First-principles data

## La8Ir4Au (R-3m, rhombohedral)
r²SCAN results
CIELAB lightness L*: 69
a*: 11
colour coordinate b*: 6
CIELAB chroma C*: 12

## GaZr4S8 (F-43m, cubic)
r²SCAN results
CIELAB lightness L*: 50
a*: -2
colour coordinate b*: -23
CIELAB chroma C*: 23